DFT results

[r2SCAN] triclinic Rb2Rh(NO3)5·H2O [P-1]: number of 4p electrons per rubidium atom in filled states = 6.0, VBM-referenced center of mass of the occupied Rb 4p partial DOS = -8.70 eV, number of 4d electrons per rhodium atom in filled states = 7.3, VBM-referenced center of mass of the occupied Rh 4d partial DOS = -1.70 eV, number of 2p electrons per nitrogen atom in filled states = 1.8, VBM-referenced center of mass of the occupied N 2p partial DOS = -8.13 eV
[r2SCAN] rhombohedral ZnCd2MgTe4 [R3m]: a-axis lattice constant = 4.538 Å, c-axis length = 89.30 Å, crystallographic density Dx = 5.161 g/cc, average nearest-neighbor distance = 2.757 Å, minimum distance from Cd to its nearest neighbors = 2.811 Å, d_max from Cd to its first coordination shell = 2.834 Å